{"formula": "ScV₂O₆", "sg": "Cm, no. 8", "xc": "r²SCAN+U", "mean field temperature [K]": 80, "Curie Weiss temperature [K]": -76, "magnon bandwidth [meV]": 42, "fastest magnon speed [km/s]": 22}
{"formula": "La₂Ni₃RuAs₄", "sg": "P4̄m2, no. 115", "xc": "DFT (r2SCAN)", "mean field temperature [K]": 177, "Curie Weiss temperature [K]": 176}
{"formula": "Li₂Cu₂TeO₆", "sg": "C2/m, no. 12", "xc": "r²SCAN+U", "mean field temperature [K]": 56, "Curie Weiss temperature [K]": -20, "magnon bandwidth [meV]": 37, "fastest magnon speed [km/s]": 15, "slowest magnon speed [km/s]": 0.21}